DFT results

compound	space group	method	Im(ñ) of the film at 365 nm	film n at 365 nm
Ti₅Bi₄	I4/m, no. 87	r2SCAN, with independent particles	2.21	2.71
TaMo2O6	P42nm	r2SCAN+U with the gap of HSE06, with independent particles	0.39	2.71
rhombohedral BFO	R3c, no. 161	r2SCAN with the gap of HSE06, with independent particles	0.05	3.18